Simulation summary

| Formula | Space group | Method | Result |
|---|---|---|---|
| Zr$_{5}$GaSn$_{3}$ | P6$_{3}$/mcm, No. 193 | r2SCAN | rms displacement at 298 K (Zr, c) 0.072 Å; rms displacement at 298 K (Zr, perpendicular to c) 0.072 Å; rms displacement at 298 K (Ga, c) 0.081 Å; rms displacement at 298 K (Ga, perpendicular to c) 0.074 Å; rms displacement at 298 K (Sn, c) 0.080 Å; rms displacement at 298 K (Sn, perpendicular to c) 0.070 Å |
| Ba$_{5}$Al$_{5}$Pb | P$\bar{6}$m2, No. 187 | r2SCAN | rms displacement at 298 K (Ba, c) 0.128 Å; rms displacement at 298 K (Ba, perpendicular to c) 0.132 Å; rms displacement at 298 K (Al, c) 0.112 Å; rms displacement at 298 K (Al, perpendicular to c) 0.114 Å; rms displacement at 298 K (Pb, c) 0.144 Å; rms displacement at 298 K (Pb, perpendicular to c) 0.137 Å |
| I-copper tungsten sulfide | I$\bar{4}$2m, No. 121 | r²SCAN+rVV10 | rms displacement at 298 K (Cu, c) 0.153 Å; rms displacement at 298 K (Cu, perpendicular to c) 0.108 Å; rms displacement at 298 K (W, c) 0.110 Å; rms displacement at 298 K (W, perpendicular to c) 0.077 Å; rms displacement at 298 K (S, c) 0.129 Å; rms displacement at 298 K (S, perpendicular to c) 0.107 Å |
| CH3NH3F | R3m | r²SCAN+rVV10 | rms displacement at 298 K (F, c) 0.211 Å; rms displacement at 298 K (F, perpendicular to c) 0.165 Å |
| Cu$_{3}$TaTeSe$_{2}$S | Cm, No. 8 | r2SCAN | rms displacement at 298 K (Te, a) 0.097 Å; rms displacement at 298 K (Te, b) 0.105 Å; rms displacement at 298 K (Te, c) 0.100 Å; rms displacement at 298 K (Se, a) 0.106 Å; rms displacement at 298 K (Se, b) 0.095 Å; rms displacement at 298 K (Se, c) 0.099 Å |
| CuNiF6 | R-3 | r²SCAN+U | rms displacement at 298 K (Cu, c) 0.068 Å; rms displacement at 298 K (Cu, perpendicular to c) 0.071 Å; rms displacement at 298 K (Ni, c) 0.069 Å; rms displacement at 298 K (Ni, perpendicular to c) 0.071 Å; rms displacement at 298 K (F, c) 0.101 Å; rms displacement at 298 K (F, perpendicular to c) 0.097 Å |
| IrZnLa₂O₆ | P2₁/c | r2SCAN | rms displacement at 298 K (La, a) 0.079 Å; rms displacement at 298 K (La, b) 0.079 Å; rms displacement at 298 K (La, c) 0.076 Å; rms displacement at 298 K (Zn, a) 0.079 Å; rms displacement at 298 K (Zn, b) 0.077 Å; rms displacement at 298 K (Zn, c) 0.074 Å |
| CuMg$_{14}$AlO$_{16}$ | Pmmm, No. 47 | r2SCAN | rms displacement at 298 K (Al, a) 0.109 Å; rms displacement at 298 K (Al, b) 0.062 Å; rms displacement at 298 K (Al, c) 0.052 Å; rms displacement at 298 K (O, a) 0.066 Å; rms displacement at 298 K (O, b) 0.065 Å; rms displacement at 298 K (O, c) 0.064 Å |